At the r²SCAN level, BaSr3O8 (Pmm2) shows a volume of 18.5 Å³/atom. At the r²SCAN level, Gd1 Na1 O2 (No. 141) shows a percent change of axes for 1 percent of volume (a) of 0.13 and a percent change of axes for 1 percent of volume (c) of 0.73. According to r2SCAN+rVV10, Ag1 Sc1 Te2 (No. 164) (at a temperature of 300 K) has a cubic forces at classical thermal displacements percent of harmonic of 23, a four phonon percent of heat carrying phonons scattering of 23 and a tunnelling percent of conductivity of 15. At the r²SCAN level, Ge3 Ni5 (No. 15) shows an elastic constant (C55) of 68.0 GPa, an elastic constant (C66) of 68.0 GPa, an elastic constant (C15) of -3.7 GPa and an elastic constant (C35) of 14.7 GPa. According to r2SCAN+rVV10, YBiS3 (P21/m) (at 300 K) has a frequency below which heat is carried in 100 nm grains (50%) of 45 cm-1 and a frequency below which heat is carried in 100 nm grains (90%) of 134 cm-1. According to r2SCAN+rVV10, Ba6 Sb1 Se4 (No. 63) has a nearest neighbours (Ba–Se) of 3.23 Å and a nearest neighbours (Ba–Sb) of 3.49 Å. According to r²SCAN, beta-lithium nitride (remark: has imaginary modes; without LO-TO splitting) has a highest zone-center phonon frequency of 628 cm-1. At the r2SCAN with spin–orbit coupling level, C13H14FNO7S (No. 4) shows a valence spin splitting of 0.00 meV and a conduction spin splitting of 0.00 meV. According to PET-OMAD-S (machine-learned potential), Ge7 S5 Se2 (No. 166) has a volume of 19.7 Å³/atom. At the PBEsol level, B2 Co1 Re1 (No. 38) (remark: without LO-TO splitting) shows a highest zone-center phonon frequency of 748 cm-1. According to r2SCAN+rVV10, Ag1 Sn1 Te2 (No. 166) has a plasma frequency of 4.73 eV, a rms Fermi velocity of 10.4 ×10⁵ m/s, a resistivity times mean free path of 23.0 ×10⁻¹⁶ Ω m², a lowest plasma frequency of 4.57 eV, a highest plasma frequency of 4.81 eV and a resistivity times mean free path along best axis of 22.2 ×10⁻¹⁶ Ω m². According to HSE06, an indium monovacancy paired with interstitial hydrogen in IGZO (InGaZnO4) (No. 10) (ordered alloy) (remark: shallow levels aren't counted) has a lowest stable charge of -2 e.